DFT results

HSE run on monoclinic HfO2 in P21/c, Zr_Hf-Cu_i finished: metastable (0/+) thermodynamic transition level above the valence band edge = 4.87 eV, metastable donor ionization energy (0/+) = 0.82 eV, metastable acceptor ionization energy (-/0) = 4.65 eV, metastable (-/0) thermodynamic transition level below the conduction band edge = 1.03 eV
r²SCAN run on zinc-blende InP, Zn_In-V_In (remark: Zn_In–v_In can rearrange into a lower defect) finished: metastable (2-/-) thermodynamic transition level above the valence band edge = 0.67 eV, metastable (3-/2-) thermodynamic transition level above the valence band edge = 0.69 eV
r²SCAN run on HfZrO4 in Pc, Y on Zr's site next to a vacancy of O, an ordered alloy finished: metastable (2-/-) thermodynamic transition level above the valence band edge = 4.49 eV, metastable (3-/2-) thermodynamic transition level above the valence band edge = 4.43 eV
HSE run on beta-Si3N4, V_N center finished: metastable (2+/3+) thermodynamic transition level above the valence band edge = 1.06 eV, metastable (2+/3+) thermodynamic transition level below the conduction band edge = 4.71 eV, metastable (+/2+) thermodynamic transition level above the valence band edge = 0.05 eV, metastable (+/2+) thermodynamic transition level below the conduction band edge = 5.73 eV
HSE run on baddeleyite (ZrO2), Ge_Zr-Sr_Zr (remark: the host may rearrange around Ge_Zr–Sr_Zr(0)) finished: metastable acceptor ionization energy (-/0) = 1.71 eV, metastable (-/0) thermodynamic transition level below the conduction band edge = 3.50 eV
r²SCAN run on hexagonal La2O3 in P-3m1, Ge_La-N_O (remark: the host may rearrange around Ge_La–N_O(-2)) finished: metastable (2-/-) thermodynamic transition level above the valence band edge = 2.43 eV, metastable (3-/2-) thermodynamic transition level above the valence band edge = 4.08 eV
r²SCAN run on cubic CdTe, V_Cd-V_Cd (remark: v_Cd–v_Cd(0) can rearrange into a lower defect; the host may rearrange around v_Cd–v_Cd(0); v_Cd–v_Cd can rearrange into a lower defect) finished: metastable acceptor ionization energy (-/0) = 0.64 eV
HSE run on rutile GeO2 in P42/mnm, As on Ge's site next to N on O's site finished: metastable (2+/3+) thermodynamic transition level above the valence band edge = 0.41 eV, metastable (2+/3+) thermodynamic transition level below the conduction band edge = 3.33 eV